DFT results

Formula; Symmetry; Method; Result
PbW3Ta2; No. 65; DFT (PBEsol); "unit cell volume (Z = 2) 207.2 Å³; volume per atom 17.27 Å³"
NiFe3Ta2; No. 166; DFT (r2SCAN); "unit-cell volume (hexagonal axes) 233.4 Å³; number of formula units Z 3; volume per atom 12.97 Å³"
La3Zn2Sn; P-3m1; DFT (r2SCAN); "unit cell volume 338.9 Å³; number of formula units Z 2; volume per atom 28.24 Å³"
Ag2SrBaSb2Se6; No. 6; DFT (r2SCAN); "cell volume V 331.7 Å³; number of formula units Z 1"